1. orthorhombic Sc4PdPtAl2 in Pmm2, no. 25: PET-OMat-S (machine-learned potential) minimum optical phonon frequency ω_min at the Γ point (imaginary modes negative) 32.30 cm-1
2. rhombohedral Cu3Ti3S8 in R-3m, no. 166: r²SCAN (remark: metallic, and in good metals electrons carry most of the heat) bulk-to-shear modulus ratio 3.38, P-wave velocity VP 5.79 km s⁻¹, shear sound velocity 2.66 km s⁻¹, Debye-averaged speed of sound 3.00 km s⁻¹, Debye temperature 343 K, κ_min 0.91 W/(m·K)
3. Mg2Ir2In in P4/mbm: r²SCAN imaginary part of the interband dielectric function at 3 eV 15, imaginary part of the interband dielectric function at 5 eV 8.0
4. orthorhombic BaYAuSe3 in Cmcm, no. 63, electrons in the conduction band: r²SCAN + SOC 900 K Seebeck coefficient when doped to 1e+18 carriers per cubic centimeter -659 μV/K, 900 K Seebeck coefficient when doped to 1e+19 carriers per cubic centimeter -461 μV/K, 900 K Seebeck coefficient when doped to 1e+20 carriers per cubic centimeter -267 μV/K, 900 K Seebeck coefficient when doped to 1e+21 carriers per cubic centimeter -97 μV/K
5. orthorhombic MgPd2PtO6 in Cmmm, no. 65, platinum-on-magnesium antisite, in equilibrium with the phases into which the crystal would decompose: r²SCAN with HSE06 band edges defect formation energy at mid-gap 1.46 eV
6. rhombohedral AuGaO2 in R-3m, no. 166: r²SCAN phonon free energy Fph(50 K) 59 meV/atom, phonon free energy Fph(100 K) 57 meV/atom, phonon free energy Fph(200 K) 45 meV/atom, phonon free energy Fph(298 K) 26 meV/atom, phonon free energy Fph(600 K) -72 meV/atom, phonon free energy Fph(1000 K) -258 meV/atom
7. hexagonal Ag5Sb in P-62m, no. 189: r²SCAN electronic density of states N(EF) with SO coupling 0.32 per eV per atom
8. cubic SrP in Fm-3m, no. 225: r²SCAN+D4 computed energy gap 0.00 eV
9. 211 MAX phase vanadium aluminum carbide: SOGGA volume per atom 11.6 Å^3/atom
10. tetragonal copper(I) fluoride in I41/amd, no. 141: HSE06 computed energy gap 2.60 eV
11. Ba3Sc2Bi4 in C2/m, -1.5% biaxial strain in the (100) plane: evGW0@r²SCAN (remark: doubtful: the step to a band edge, which was taken from another method's bands, may not hold here) computed Eg^dir 1.149 eV
12. TlAuVCl6 in P1: r²SCAN+U+rVV10 Nv at 300 K 1.2e+20 cm^-3, energy offset ΔE to the next same-spin valence band 0.16 eV, magnitude of the VBM offset between spin channels 0.19 eV
13. Rh3Zn2Sb in P-3m1, +3% uniaxial strain along [11-20]: r²SCAN strain averaged over the two transverse directions -0.925 %
14. orthorhombic ZrZnIn in Amm2, no. 38: r²SCAN electron occupation of the 4d subshell per zirconium atom 3.4, occupied Zr 4d band centre relative to EF -1.64 eV, electron occupation of the 3d subshell per zinc atom 9.9, occupied Zn 3d band centre relative to EF -7.25 eV, electron occupation of the 5s subshell per indium atom 1.2, occupied In 5s band centre relative to EF -5.93 eV
15. CsCr3V2Se8 in C2/m: r²SCAN nearest-neighbour V–Se distance 2.42 Å, nearest-neighbour Cr–Se distance 2.49 Å, nearest-neighbour Cs–Se distance 3.58 Å
16. orthorhombic Fe5CoB2 in Pmmm, no. 47: r²SCAN modulus of rigidity (G) 132 GPa, tensile modulus 328 GPa
17. monoclinic OsSbSe in P21/c, no. 14, at 300 K: r²SCAN lattice contribution to the thermal conductivity along a within one grain of size 100 nm 10 W/(m·K), lattice contribution to the thermal conductivity along b within one grain of size 100 nm 9.4 W/(m·K), κL along c in a single 100 nm grain 10 W/(m·K)
18. monoclinic SrRuSi2 in P21/m, no. 11: the RPA on formation and cohesion (on r²SCAN's orbitals) random-phase-approximation (RPA) formation energy -0.53 eV per atom, E_coh (RPA) 4.79 eV per atom
19. tetragonal Mg4AuGa3 in P4/mmm, no. 123: r²SCAN ⟨q_Bader⟩(Mg) 1.57 e, ⟨q_Bader⟩(Au) -2.18 e, ⟨q_Bader⟩(Ga) -1.37 e
20. hexagonal Ta6CoAl2 in P-62m, no. 189: r²SCAN tantalum 5d density of states at the Fermi energy per eV per tantalum atom 0.55, cobalt 3d density of states at the Fermi energy per eV per cobalt atom 0.52, aluminum 3p density of states at the Fermi energy per eV per aluminum atom 0.099
21. glassy Al50N50, nickel substituting for aluminum, mean over sites: HSE06 (remark: this method failed its lab check in oxides; a learned potential made the glass; the carrier often lies away from the defect) transition level ε(0/+1) measured from the VBM 0.56 eV, transition level ε(0/+1) measured down from the CBM 2.96 eV, transition level ε(−1/+1) measured from the VBM 0.80 eV, transition level ε(−1/+1) measured down from the CBM 2.72 eV
22. trigonal Ag3AlGa2Se6 in P31m, no. 157: r²SCAN computed energy gap 0.67 eV
23. triclinic Pt2Ag2Au5 in P-1, no. 2: r²SCAN elastic modulus c45 2.6 GPa, elastic modulus c46 10.9 GPa, elastic modulus c56 0.2 GPa
24. Cmc21 Mg2PN3(100) on I-42d AgAlTe2(110): r²SCAN+rVV10 with HSE06 band edges valence band discontinuity ΔEv (positive if higher in Mg2PN3) -0.690 eV, conduction band discontinuity ΔEc (positive if higher in Mg2PN3) 2.50 eV